DFT results

| Crystal | Space group | Theory | Result |
|---|---|---|---|
| Sc3IrZn | Cmcm, no. 63 | r2SCAN | ε″ (interband, 0.5 eV) 76; ε″ (interband, 0.75 eV) 56; ε″ (interband, 1 eV) 38; ε″ (interband, 1.25 eV) 30; ε″ (interband, 1.5 eV) 21; ε″ (interband, 2 eV) 12 |
| Sr2ScPt4Zn3 | P-4m2 | r2SCAN | ε″ (interband, 3 eV) 9.8; ε″ (interband, 5 eV) 6.3 |